First-principles data

Formula, Symmetry, Method, Result
Ba1 Ge1 O5 Zr1, C2/c, r2SCAN, unit cell volume 481.0 Å³; number of formula units Z 4; volume per atom 15.03 Å³
Pt, Fm-3m, SCAN, unit cell volume (4 atoms) 59.15 Å³
Ga4 Ni1, P3121, PBEsol, unit cell volume 236.4 Å³; number of formula units Z 3
Mo2SSe3, P-6m2, MACE-MPA-0+D3(BJ) (machine-learned potential), unit cell volume 235.0 Å³; number of atoms in the cell 12; volume per atom 19.59 Å³
C2 Ce1 Li1 N4, P21/m, r2SCAN, unit cell volume (16 atoms) 200.0 Å³
cobaltous sulfide, F-43m, OFR2, unit cell volume 118.4 Å³; number of atoms in the cell 8; volume per atom 14.80 Å³
Mo10 Ta1 W1, I4/mmm, EAM (force field), unit cell volume 379.9 Å³; number of atoms in the cell 24; volume per atom 15.83 Å³
Hf1 O6 Te1 Zn1, P312, r2SCANh, unit cell volume 101.7 Å³; number of formula units Z 1
BiSe2, C2/m, GFN1-xTB (tight binding), unit cell volume (24 atoms) 565.7 Å³
In5 Ir2 Sr1, Immm, r2SCAN, unit cell volume 374.9 Å³; number of formula units Z 2
Al2 Li1 Na1 Se4, Pmm2, PET-OMAD-S (machine-learned potential), unit cell volume 196.9 Å³; number of formula units Z 1
Ti2NbVN4, C2/m, PBEsol, unit cell volume (Z = 2) 150.7 Å³